Formula, Space group, Theory, Result
C6H7O2P, Pna21, r2SCAN+rVV10, C11 15.0 GPa; C12 11.7 GPa; C13 9.3 GPa; C22 16.7 GPa; C23 2.8 GPa; C33 30.9 GPa
monoclinic HfS6Ti, No. 6, r2SCAN+rVV10 and r2SCAN, C11 115 GPa; C12 22.8 GPa; C13 10.9 GPa; C22 170 GPa; C23 17.6 GPa; C33 55.7 GPa
tetragonal Rh2Si2Sm, No. 139, DFT (r2SCAN), C11 269 GPa; C12 132 GPa; C13 96.9 GPa; C33 246 GPa; C44 103 GPa; C66 133 GPa
hexagonal NiSb2Sc6, No. 189, DFT (r2SCAN), C11 143 GPa; C12 50.5 GPa; C13 53.6 GPa; C33 111 GPa; C44 56.0 GPa